Simulation summary

[r²SCAN] Mn2CuTe3 (Imm2, no. 44): total spin moment per formula unit = 9.0 μB
[r²SCAN] MnLu4S7 (C2/m, no. 12): total magnetic moment = 0.00 μB/formula unit
[r2SCAN+rVV10] EuBaSi4 (P-3m1, no. 164) (remark: other calculations of this phase find no net moment): magnetic moment = 6.93 μB per formula unit
[r2SCAN+U] Ca3YV4O12 (Pm): net magnetic moment = 0.00 μB/formula unit